Computed values

r2SCAN run on Ag2Cu2TiS4 in #121, at 300 K finished: intragrain lattice thermal conductivity along a for a grain size of 100 nm = 0.67 W/m·K, b-axis lattice thermal conductivity of a single 100 nm grain = 0.67 W/m·K, intragrain lattice thermal conductivity along c for a grain size of 100 nm = 0.34 W/m·K
r2SCAN run on CuMg2InS4 in I-42m, at 300 K finished: intragrain lattice thermal conductivity along a for a grain size of 100 nm = 4.7 W/m·K, b-axis lattice thermal conductivity of a single 100 nm grain = 4.7 W/m·K, intragrain lattice thermal conductivity along c for a grain size of 100 nm = 2.8 W/m·K
r2SCAN run on AgScTe2O8 in #65, at 300 K finished: intragrain lattice thermal conductivity along a for a grain size of 100 nm = 5.2 W/m·K, b-axis lattice thermal conductivity of a single 100 nm grain = 2.9 W/m·K, intragrain lattice thermal conductivity along c for a grain size of 100 nm = 6.3 W/m·K
r2SCAN run on Ru(TeO3)2 in P21/c, at 300 K finished: intragrain lattice thermal conductivity along a for a grain size of 100 nm = 4.7 W/m·K, b-axis lattice thermal conductivity of a single 100 nm grain = 2.0 W/m·K, intragrain lattice thermal conductivity along c for a grain size of 100 nm = 3.0 W/m·K